| Formula | Symmetry | Method | Unit cell volume (hexagonal axes) [Å³] | Number of formula units Z |
|---|---|---|---|---|
| Na2FI | R-3m, #166 | PET-MAD-S 1.6 (machine-learned potential) | 262.6 | 3 |